DFT results

Ti2MnRh [P4/mmm] by r²SCAN -> interband imaginary permittivity ε″ at 3 eV 25, interband imaginary permittivity ε″ at 5 eV 12
La3ZnO [Imma] by r2SCAN+rVV10 -> interband imaginary permittivity ε″ at 0.5 eV 61, interband imaginary permittivity ε″ at 0.75 eV 43, interband imaginary permittivity ε″ at 1 eV 37, interband imaginary permittivity ε″ at 1.25 eV 31, interband imaginary permittivity ε″ at 1.5 eV 27, interband imaginary permittivity ε″ at 2 eV 22
Sc4PdZn2Al [R-3m] by r²SCAN -> interband imaginary permittivity ε″ at 0.5 eV 63, interband imaginary permittivity ε″ at 0.75 eV 34, interband imaginary permittivity ε″ at 1 eV 19, interband imaginary permittivity ε″ at 1.25 eV 18, interband imaginary permittivity ε″ at 1.5 eV 17, interband imaginary permittivity ε″ at 2 eV 16
V5FeIr4 [P4/mmm] by r²SCAN -> interband imaginary permittivity ε″ at 3 eV 31, interband imaginary permittivity ε″ at 5 eV 11
CaCu2Zn3 [P6/mmm] by r²SCAN -> interband imaginary permittivity ε″ at 0.5 eV 103, interband imaginary permittivity ε″ at 0.75 eV 49, interband imaginary permittivity ε″ at 1 eV 24, interband imaginary permittivity ε″ at 1.25 eV 16, interband imaginary permittivity ε″ at 1.5 eV 9.8, interband imaginary permittivity ε″ at 2 eV 6.9
Au8InSi2 [C2/m] by r²SCAN -> interband imaginary permittivity ε″ at 3 eV 9.9, interband imaginary permittivity ε″ at 5 eV 5.2
Ni3ZnB [Pmma] by r²SCAN -> interband imaginary permittivity ε″ at 3 eV 12, interband imaginary permittivity ε″ at 5 eV 8.5
Mo4ZnGeC2 [P-6m2] by r²SCAN -> interband imaginary permittivity ε″ at 3 eV 18, interband imaginary permittivity ε″ at 5 eV 10
Pd5Au4Al4 [I4/m] by r²SCAN -> interband imaginary permittivity ε″ at 0.5 eV 81, interband imaginary permittivity ε″ at 0.75 eV 66, interband imaginary permittivity ε″ at 1 eV 46, interband imaginary permittivity ε″ at 1.25 eV 23, interband imaginary permittivity ε″ at 1.5 eV 16, interband imaginary permittivity ε″ at 2 eV 13
Ba3Pt2In9 [Immm] by r²SCAN -> interband imaginary permittivity ε″ at 3 eV 12, interband imaginary permittivity ε″ at 5 eV 5.3
TiNiPt2 [I4/mmm] by r²SCAN -> interband imaginary permittivity ε″ at 0.5 eV 52, interband imaginary permittivity ε″ at 0.75 eV 36, interband imaginary permittivity ε″ at 1 eV 31, interband imaginary permittivity ε″ at 1.25 eV 27, interband imaginary permittivity ε″ at 1.5 eV 24, interband imaginary permittivity ε″ at 2 eV 33
La2ScZrAs4 [P2/m] by r²SCAN -> interband imaginary permittivity ε″ at 3 eV 11, interband imaginary permittivity ε″ at 5 eV 9.9